DFT results

1. molybdenum(V) fluoride [No. 15]: r2SCAN+U+rVV10 convex hull distance ΔE_hull 61 meV per atom, calculated density 3.89 g cm⁻³; vs measured: MoF5 (C2/m): density = 3.5 g/cm³